Simulation summary

| crystal | space group | system | functional | remark | result |
|---|---|---|---|---|---|
| Zn₅S₂Se₂Te | R3m | - | PET-OMat-S+D3(BJ) (machine-learned potential) | - | E_form -0.6 eV/atom |
| La₂Rh₃Bi₂ | I2₁3 | - | r2SCAN | - | lightness in the CIE L*a*b* color space 72; a* coordinate in CIELAB color space 2; colour coordinate b* 3; C*ab 3 |
| C16H22Br6F2N2Si | P-1 | - | LDA | - | static k value 5 |
| LaY₃Pt₈ | P3m1 | - | r2SCAN | - | La 5d contribution to N(EF) in states per eV per La atom 0.45; La 4f contribution to N(EF) in states per eV per La atom 0.065; Y 4d contribution to N(EF) in states per eV per Y atom 0.45; Pt 5d contribution to N(EF) in states per eV per Pt atom 0.33 |
| bismuth diselenide (BiSe₂) | C2/m | at 300 K | r²SCAN+rVV10 | - | lattice thermal conductivity κL 1.2 W/(m K); monoisotopic lattice thermal conductivity 1.2 W/(m K); κL at 100 nm grain size 0.93 W/(m K); lattice thermal diffusivity 0.83 mm²/s; ρc_v 1.45 MJ/(m³ K); heat-capacity-weighted mean anharmonic linewidth relative to frequency (%) 3.7 |
| C14H11Cl2N | P21 | - | r²SCAN+rVV10 | - | Cl 3p electron count per atom (filled states) 5.1; occupied Cl 3p band centre relative to the VBM -3.76 eV |
| Na₂YBiO₄ | P2/m | at 5 GPa | PBEsol | without LO-TO splitting | top zone-centre optical mode 489 cm⁻¹ |
| Sc6GeTe3S2 | C2/m | - | r2SCAN | - | Sc 3d electron count per atom (filled states) 1.9; Sc 3d-band center vs. EF (occupied states) -2.85 eV; Ge 4s electron count per atom (filled states) 1.4; Ge 4s-band center vs. EF (occupied states) -8.99 eV; Ge 4p electron count per atom (filled states) 3.4; Ge 4p-band center vs. EF (occupied states) -2.39 eV |